compound  symmetry  functional  result
S5 Ta1 V1  I4mm  SevenNet-l3i5 (machine-learned potential)  cell volume 446.1 Å³; number of atoms in the cell 14
Al2PAs  P3m1  r²SCAN  cell volume (4 atoms) 86.58 Å³